RuSrO4F (C2/m), at the lattice parameters of CaRuO4F by r2SCAN meta-GGA -> minimum optical phonon frequency ω_min at the Γ point (imaginary modes negative) -399.1 cm^-1